Calculated properties

- InB5O8(OH)2 (No. 5): r2SCAN meta-GGA V_zz(In) -7.18 ×10²¹ V/m², electric field gradient asymmetry η at the indium nucleus 0.18, In quadrupolar coupling magnitude 134 MHz, highest nuclear quadrupole resonance frequency of indium 22.3 MHz, V_zz(H) 1.23 ×10²¹ V/m², electric field gradient asymmetry η at the hydrogen nucleus 0.39
- AlOCl/SbI3 vdW heterojunction: r2SCAN+rVV10 with HSE06 band edges (remark: this method failed a lab check: barrier for holes) valence band offset of SbI3 with respect to AlOCl 2.46 eV
- GeTaS2 (No. 194): r2SCAN meta-GGA average net Bader charge per Ge atom 0.34 e, average net Bader charge per Ta atom 1.67 e, average net Bader charge per S atom -1.01 e
- C4H7BrINTe2 (No. 9), +2% uniaxial strain along [001], other dimensions held: DFT (PBEsol) m_h* (harmonic average over directions) 2.357 m₀, strain energy 0.280 meV atom⁻¹, σ_uniaxial (tensile > 0) 0.262 GPa
- Ti2TaCu6 (No. 191), at 4.5 GPa: TM DOS within ~0.2 eV of E_F 0.472 states/eV per atom
- Ba2CuO2F (No. 166), +1% biaxial strain in the (0001) plane: r2SCAN meta-GGA lowest Γ-point phonon frequency excluding acoustic modes (imaginary reported as negative) 51.06 cm^-1, ε_∞ (isotropic average) 3.494, long-wavelength refractive index n_∞ averaged over polarisation directions 1.869, Δn (n_e − n_o) -0.130
- CaCu3Ti4O12 (Im-3): r2SCAN meta-GGA electron effective mass for density of states calculations 6.9 m₀, CB effective density of states at room temperature 4.5e+20 per cm³, energy of the next same-spin conduction band above the lowest conduction band 0.03 eV, hole effective mass 2.8 m₀, hole DOS effective mass 6.9 m₀, N_v at room temperature 4.5e+20 per cm³
- C6H16N2O6 (No. 4): r2SCAN+rVV10 n(C 2p) per atom summed over filled states 2.5, occupied C 2p band center relative to the valence band maximum -5.42 eV, n(H 1s) per atom summed over filled states 0.6, occupied H 1s band center relative to the valence band maximum -5.98 eV, n(O 2p) per atom summed over filled states 4.8, occupied O 2p band center relative to the valence band maximum -3.16 eV
- Ba8PtAg2In (P2/m): r2SCAN meta-GGA V_zz(Ag) 0.81 ×10²¹ V/m², electric field gradient asymmetry η at the silver nucleus 0.71, V_zz(In) 9.46 ×10²¹ V/m², electric field gradient asymmetry η at the indium nucleus 0.72, In quadrupolar coupling magnitude 177 MHz, highest nuclear quadrupole resonance frequency of indium 28.1 MHz
- Y2Pd4GaSn3 (P-4m2): r2SCAN meta-GGA L* (CIELAB colour) 76, a* (CIELAB colour) 3, CIELAB b* 12, metric chroma C*_ab 12
- Sr2Ni4InGe3 (No. 115): r2SCAN meta-GGA V_zz(Sr) 1.94 ×10²¹ V/m², electric field gradient asymmetry η at the strontium nucleus 0.45, Sr quadrupolar coupling magnitude 14.3 MHz, highest nuclear quadrupole resonance frequency of strontium 2.35 MHz, V_zz(In) -7.06 ×10²¹ V/m², electric field gradient asymmetry η at the indium nucleus 0.00
- (01-12)-oriented FeGaF6 surface (No. 148), top layer half a layer of F, then 2 F, FeGa, 2 F and 2 F: r2SCAN+U Fe magnetic moment (topmost sites, within atomic spheres) 3.89 Bohr magnetons